First-principles data

According to r2SCAN+U, Cu3TiO4 in Pnnm has a net magnetic moment of 0.00 μB per atom.
At the r2SCAN+D4 level, Hf₃Se₂ in I4/mmm shows a net magnetic moment of 0.00 μB per atom.